Computed values

r2SCAN+rVV10 predicts that NiZrSnSe3 [Cmcm] has an exfoliation energy of 25.4 meV/Å², an exfoliation energy of 80 meV/atom, a layer states at Fermi level of 0.12 per eV per atom, a layer band overlap of 0.04 eV and a layer work function of 4.36 eV.
r2SCAN with HSE06 band edges gives an interstitial H atom in YPS4 [I4_1/acd] (at the defect's most favorable μ limit) a formation energy with Fermi level at valence band top (charge +1) of -0.35 eV, a formation energy with Fermi level at valence band top (charge 0) of 2.05 eV and a formation energy with Fermi level at valence band top (charge -1) of 4.02 eV.